{"compound": "zinc rhodium oxide (ZnRh2O4)", "space_group": "Fd-3m", "system": "element: O", "method": "r2SCAN, harmonic", "first phonon band gap edge ratio from r2SCAN (upper/lower, 1 when there is no gap)": 1.14, "r2SCAN ZPE [meV per atom]": 71.6, "r2SCAN vibrational entropy at 298 K [J/(mol K)]": 116.9, "oxygen phonon band centre ω_av (r2SCAN) [cm⁻¹]": 497, "⟨F⟩_O (r²SCAN) [N/m]": 244, "1D u_rms(O) at 0 K (r2SCAN) [Å]": 0.0493}
{"compound": "rock-salt niobium carbide (NbC)", "space_group": "Fm-3m", "expt.": "standard entropy = 35.4 J/(mol K) (298 K)", "method": "r2SCAN, harmonic", "first phonon band gap edge ratio from r2SCAN (upper/lower, 1 when there is no gap)": 2.17, "r2SCAN ZPE [meV per atom]": 69.8, "r2SCAN vibrational entropy at 298 K [J/(mol K)]": 36.4}
{"compound": "cadmium metavanadate (CdV2O6)", "space_group": "Pnma", "method": "r2SCAN, harmonic", "first phonon band gap edge ratio from r2SCAN (upper/lower, 1 when there is no gap)": 1.03, "r2SCAN ZPE [meV per atom]": 71.8, "r2SCAN vibrational entropy at 298 K [J/(mol K)]": 178.2}
{"compound": "HgInAsSe", "space_group": "R3m", "method": "r2SCAN, harmonic", "first phonon band gap edge ratio from r2SCAN (upper/lower, 1 when there is no gap)": 1.11, "r2SCAN ZPE [meV per atom]": 22.6, "r2SCAN vibrational entropy at 298 K [J/(mol K)]": 180.4}
{"compound": "gamma′-TiNi3", "expt.": "TiNi3 (P63/mmc): standard entropy = 104.6 J/(mol K) (298 K)", "method": "r2SCAN, harmonic", "first phonon band gap edge ratio from r2SCAN (upper/lower, 1 when there is no gap)": 1, "r2SCAN ZPE [meV per atom]": 39.4, "r2SCAN vibrational entropy at 298 K [J/(mol K)]": 105.6}
{"compound": "Ti2TaS6", "space_group": "P-31m", "system": "at: M", "method": "r2SCAN+rVV10, harmonic", "first phonon band gap edge ratio from r2SCAN (upper/lower, 1 when there is no gap)": 1, "r2SCAN ZPE [meV per atom]": 43.8, "r2SCAN vibrational entropy at 298 K [J/(mol K)]": 238.5, "frequency of the lowest phonon branch at M calculated with the r²SCAN functional (negative values denote imaginary frequencies) [cm⁻¹]": 51}
{"compound": "B2 TmAu", "method": "r2SCAN, harmonic", "first phonon band gap edge ratio from r2SCAN (upper/lower, 1 when there is no gap)": 1, "r2SCAN ZPE [meV per atom]": 13.5, "r2SCAN vibrational entropy at 298 K [J/(mol K)]": 107.2}
{"compound": "barium tetragermanate (BaGe4O9)", "space_group": "P321", "method": "r2SCAN, harmonic", "first phonon band gap edge ratio from r2SCAN (upper/lower, 1 when there is no gap)": 1.11, "r2SCAN ZPE [meV per atom]": 75.4, "r2SCAN vibrational entropy at 298 K [J/(mol K)]": 265}
{"compound": "CuGe2As3", "space_group": "Cc", "method": "r2SCAN+rVV10, harmonic", "first phonon band gap edge ratio from r2SCAN (upper/lower, 1 when there is no gap)": 1, "r2SCAN ZPE [meV per atom]": 33.1, "r2SCAN vibrational entropy at 298 K [J/(mol K)]": 197.4}
{"compound": "NiAs-type titanium monoantimonide (TiSb)", "method": "r2SCAN, harmonic", "first phonon band gap edge ratio from r2SCAN (upper/lower, 1 when there is no gap)": 1.25, "r2SCAN ZPE [meV per atom]": 30.6, "r2SCAN vibrational entropy at 298 K [J/(mol K)]": 67.8}
{"compound": "MnAlCl6", "space_group": "P1", "method": "harmonic phonons (r2SCAN+rVV10, with PBEsol+U's Born charges)", "first phonon band gap edge ratio from r2SCAN (upper/lower, 1 when there is no gap)": 1.08, "r2SCAN ZPE [meV per atom]": 38.8, "r2SCAN vibrational entropy at 298 K [J/(mol K)]": 237.6, "C_v (r2SCAN, harmonic, T = 298 K) [J/(mol K)]": 180.8}
{"compound": "Sc5SiTe4", "space_group": "R-3m", "system": "element: Te", "method": "r2SCAN+rVV10, harmonic", "first phonon band gap edge ratio from r2SCAN (upper/lower, 1 when there is no gap)": 1.14, "r2SCAN ZPE [meV per atom]": 30.7, "r2SCAN vibrational entropy at 298 K [J/(mol K)]": 339, "tellurium phonon band centre ω_av (r2SCAN) [cm⁻¹]": 116, "⟨F⟩_Te (r²SCAN) [N/m]": 115, "1D u_rms(Te) at 0 K (r2SCAN) [Å]": 0.0365}
{"compound": "RhTc2O6", "space_group": "P-31m", "method": "r2SCAN, harmonic", "first phonon band gap edge ratio from r2SCAN (upper/lower, 1 when there is no gap)": 1.12, "r2SCAN ZPE [meV per atom]": 78.2, "r2SCAN vibrational entropy at 298 K [J/(mol K)]": 138.6}
{"compound": "MnP-type iridium monosilicide (IrSi)", "method": "r2SCAN, harmonic", "first phonon band gap edge ratio from r2SCAN (upper/lower, 1 when there is no gap)": 1.29, "r2SCAN ZPE [meV per atom]": 44.0, "r2SCAN vibrational entropy at 298 K [J/(mol K)]": 55.4}
{"compound": "Y2AlTe", "space_group": "Cmcm", "method": "r2SCAN, harmonic", "first phonon band gap edge ratio from r2SCAN (upper/lower, 1 when there is no gap)": 1.15, "r2SCAN ZPE [meV per atom]": 27.7, "r2SCAN vibrational entropy at 298 K [J/(mol K)]": 145.6}
{"compound": "Ga2O3", "space_group": "Immm", "expt.": "Ga2O3 (β, monoclinic, C2/m): standard entropy = 85 J/(mol K)", "method": "r2SCAN, harmonic", "first phonon band gap edge ratio from r2SCAN (upper/lower, 1 when there is no gap)": 1, "r2SCAN ZPE [meV per atom]": 70.0, "r2SCAN vibrational entropy at 298 K [J/(mol K)]": 84.0}